{"formula": "double perovskite Cs2NaScF6", "xc": "r2SCAN+rVV10", "total magnetic moment per formula unit [μ_B]": 0.00}